trigonal Nb1 S1 Se1 [P-3m1], P-3m1 site ordering, fraction of unlike pairs = 38%; MACE-MPA-0 (machine-learned potential) (remark: doubtful: it includes the strain energy of another functional's geometry); energy relative to the P-3m1 order with 25% unlike pairs: -5.597 meV/atom